Computed values

At the DFT (r2SCAN) level, monoclinic FeMn$_5$ (space group C2/m, #12) shows a net magnetic moment of 0.00 μB per formula unit.
At the DFT (r2SCAN) level, tetragonal Ni$_7$Mn$_3$Ge$_2$ (space group I4/mmm, #139) shows a total magnetic moment of 15.39 μB per formula unit.
At the PBEsol+SOC level, hexagonal Bi$_2$NiMn$_6$ (space group P$\bar{6}$2m, #189) (remark: not the ground state) shows a M$_{tot}$ per f.u. of 20.42 μB.
According to DFT (r2SCAN), triclinic Ti$_2$Y$_2$O$_7$ (space group P$\bar{1}$, #2) has a total spin moment of 0.00 μB/formula unit.